Calculated properties

Crystal, Symmetry, System, Functional, Remark, Result
La4AuSn8 intermetallic, "Pmm2, orthorhombic", -, DFT-r2SCAN, -, maximum ρλ over the transport axes 135 ×10⁻¹⁶ Ω m²
LaPd2Al intermetallic, "Pmmn, orthorhombic", -, r2SCAN+rVV10, doubtful, electronic density of states near the Fermi level (within about 0.2 eV) 0.478 states/eV per atom
RhTe6I3, R-3c, "Br on I's site, in equilibrium with the phases into which the crystal would decompose", r2SCAN+rVV10 with HSE06 band edges, -, energy of formation for net charge 0 with the electron chemical potential at the VBM 0.43 eV
As1 P3 Sn2 Zn2, "C2, monoclinic", -, DFT-r2SCAN, -, energy above the convex hull 3 meV per atom; cohesive energy (E_coh) 3.08 eV per atom; mass density 4.79 g/cm^3; DFT+SOC formation energy -0.267 eV per atom
Ca2Pd3Al intermetallic, "R-3m, rhombohedral", -, DFT-r2SCAN, "metallic, and in good metals electrons carry most of the heat", bulk-to-shear modulus ratio 2.49; longitudinal wave velocity 4.78 km s⁻¹; transverse sound velocity 2.45 km s⁻¹; average sound velocity 2.74 km s⁻¹; θD 306 K; minimal lattice thermal conductivity (k_min) 0.76 W m-1 K-1
Gd8Y4Al17Si3O45N3, P1, -, DFT-r2SCAN, -, cell volume per atom 11.0 Å³ per atom
Ba3 Bi1 O9 Te2, "P-3m1, trigonal", -, DFT-r2SCAN, -, average volume of barium atoms by Bader partitioning 24.2 Å3; average volume of bismuth atoms by Bader partitioning 16.4 Å3; average volume of tellurium atoms by Bader partitioning 12.0 Å3; average volume of oxygen atoms by Bader partitioning 14.5 Å3
La3Cu3In, Cmcm, -, DFT-r2SCAN, -, imaginary dielectric function ε2 (interband only) at 0.5 eV 84; imaginary dielectric function ε2 (interband only) at 0.75 eV 56; imaginary dielectric function ε2 (interband only) at 1 eV 47; imaginary dielectric function ε2 (interband only) at 1.25 eV 36; imaginary dielectric function ε2 (interband only) at 1.5 eV 27; imaginary dielectric function ε2 (interband only) at 2 eV 17
Mg2NiIr3Sn4 intermetallic, "P-4m2, tetragonal", -, DFT-r2SCAN, -, N(EF) 0.40 per eV per atom
As1 In1 Te3, "P21/m, monoclinic", -, r2SCAN+rVV10, -, EFG Vzz (In) 1.37 ×10²¹ V/m²; absolute value of the nuclear quadrupole coupling constant of indium 25.6 MHz; highest In NQR frequency 4.26 MHz; EFG Vzz (As) 3.13 ×10²¹ V/m²; asymmetry parameter of the electric field gradient at As 0.97
BaPt2Cu intermetallic, "R-3m, rhombohedral", -, DFT-r2SCAN, -, imaginary dielectric function ε2 (interband only) at 0.5 eV 18; imaginary dielectric function ε2 (interband only) at 0.75 eV 15; imaginary dielectric function ε2 (interband only) at 1 eV 13; imaginary dielectric function ε2 (interband only) at 1.25 eV 11; imaginary dielectric function ε2 (interband only) at 1.5 eV 8.5; imaginary dielectric function ε2 (interband only) at 2 eV 8.1
Al2 O7 Si1 Sr2, "P21, monoclinic", -, DFT-r2SCAN, -, most intense Raman peak 590 cm⁻¹; strongest Raman peak area as % of total spectral area 21; scattering efficiency of the strongest Raman-active phonon 14 ×10⁻⁹ per cm per sr; spectrally integrated Raman efficiency (all bands) 67 ×10⁻⁹ per cm per sr; mean ε∞ 2.79